Computed values

Formula	Symmetry	Functional	Result
NaPbAcCl₆	P4₂nm, tetragonal	r2SCAN+rVV10	volume of the unit cell (Z = 2) 574.7 Å³
ZnCd₃S₄	Pm, monoclinic	DFT-HSE06	volume of the unit cell 192.5 Å³; number of atoms in the cell 8